Simulation summary

When orthorhombic ZnMg3Na2Rb2As4 [No. 42] is calculated with DFT (PBEsol), the unit cell volume is 1237 Å³ and the number of formula units Z is 4. We ran r2SCAN meta-GGA on tetragonal manganese thiogallate (MnGa2S4) [No. 82] and found that its unit cell volume (14 atoms) is 306.2 Å³. When orthorhombic Hg2Li2RbCsS4 [No. 35] is calculated with r2SCAN meta-GGA, the unit cell volume is 541.0 Å³ and the number of formula units Z is 2. We ran rev-vdW-DF2 on GeTe [P63/mmc] and found that its unit cell volume (Z = 2) is 114.4 Å³. When tetragonal NiFe5Cr2 [No. 139] is calculated with PET-OMat-S (machine-learned potential), the unit cell volume (Z = 2) is 178.2 Å³. When orthorhombic Al3Pt [No. 63] is calculated with rMS-RPBEl, the unit cell volume (16 atoms) is 242.2 Å³. When monoclinic TiZr2HfO8 [No. 6] is calculated with DFT (PBEsol), the unit cell volume (12 atoms) is 236.9 Å³. We ran vdW-DF3-opt2 on rhombohedral GeIrSe3 [No. 148] and found that its unit cell volume (hexagonal axes, Z = 6) is 651.3 Å³. When LiNbO3-type ZnSnO3 [R3c] is calculated with r2SCAN+rVV10, the unit cell volume (hexagonal axes, 30 atoms) is 334.5 Å³. When B2 lithium auride is calculated with DFT (PBEsol), the unit cell volume (2 atoms) is 28.91 Å³. We ran DFT-LDA on TaAu2 [I4/mmm] and found that its unit cell volume (6 atoms) is 100.1 Å³ and its volume per atom is 16.69 Å³. We ran DFT-LDA on tetragonal NaInO [No. 123] and found that its unit cell volume (Z = 1) is 47.05 Å³ and its volume per atom is 15.68 Å³. We ran PET-OMAD-S (machine-learned potential) on monoclinic CdZn3S3Se [No. 8] and found that its unit cell volume is 340.8 Å³ and its number of formula units Z is 2. When tetragonal zinc selenide (ZnSe) [No. 129] is calculated with r2SCAN+rVV10, the unit cell volume is 89.04 Å³, the number of atoms in the cell is 4 and the volume per atom is 22.26 Å³. We ran PET-MAD (a learned potential that was trained on r2SCAN), at its own relaxed structure and not DFT's on Li2B4O7 [I41cd] and found that its unit cell volume is 933.9 Å³, its number of atoms in the cell is 104 and its volume per atom is 8.980 Å³. We ran r2SCAN+rVV10 on rhombohedral BiLa7O12 [No. 148] and found that its unit cell volume (hexagonal axes, 60 atoms) is 1088 Å³. We ran MACE-MPA-0 (machine-learned potential) on tetragonal Al2Co3Ta [No. 123] and found that its unit cell volume (6 atoms) is 75.18 Å³. We ran r2SCAN+rVV10 on rhombohedral InRb7Ge8Te12 [No. 146] and found that its unit cell volume (hexagonal axes) is 3100 Å³ and its number of atoms in the cell is 84. We ran r2SCANh on orthorhombic ZnMg3S4 [No. 65] and found that its unit cell volume is 275.5 Å³ and its number of atoms in the cell is 16. We ran r2SCAN meta-GGA on orthorhombic Cu3Ba2 [No. 63] and found that its unit cell volume (20 atoms) is 577.2 Å³ and its volume per atom is 28.86 Å³. We ran PET-MAD-S 1.6 (machine-learned potential) on Fr4ZnSb2 [R-3m] and found that its unit cell volume (hexagonal axes) is 1150 Å³, its number of atoms in the cell is 21 and its volume per atom is 54.76 Å³. When cubic AlMn2Ta [No. 225] is calculated with r2SCAN meta-GGA (remark: doubtful), the unit cell volume is 230.8 Å³ and the number of atoms in the cell is 16. We ran vdW-DF3-opt1 on rhombohedral Pt2MgCaO6 [No. 146] and found that its unit cell volume (hexagonal axes, 30 atoms) is 339.3 Å³ and its volume per atom is 11.31 Å³. When orthorhombic TaTlSe3 [No. 62] is calculated with HSE06+D3, the unit cell volume (Z = 4) is 486.2 Å³. We ran PET-OMAD-S (machine-learned potential) on tetragonal AlGa2Mg4Ba [No. 123] and found that its unit cell volume is 196.6 Å³ and its number of formula units Z is 1. When orthorhombic Ni3Pd2IrFe2 [No. 25] is calculated with PET-OMat-S (machine-learned potential), the unit cell volume (8 atoms) is 102.3 Å³. When wolframite-type scandium tantalate is calculated with DFT (PBE), the unit cell volume (Z = 2) is 143.0 Å³. We ran DFT (PBEsol) on rhombohedral Hg3Cd2S5 [No. 160] and found that its unit cell volume (hexagonal axes) is 752.7 Å³ and its number of atoms in the cell is 30. We ran r2SCAN+rVV10 on orthorhombic SnCa5Li10Si4S20 [No. 23] and found that its unit cell volume is 1557 Å³, its number of atoms in the cell is 80 and its volume per atom is 19.46 Å³. When tetragonal NbHf3O8 [No. 115] is calculated with DFT-LDA, the unit cell volume is 124.8 Å³ and the number of formula units Z is 1. When hexagonal FeCo3 [No. 187] is calculated with EAM (force field), the unit cell volume (Z = 1) is 44.73 Å³. When triclinic In2Zn2MgSe6 [No. 1] is calculated with r2SCAN meta-GGA, the unit cell volume is 291.7 Å³ and the number of formula units Z is 1.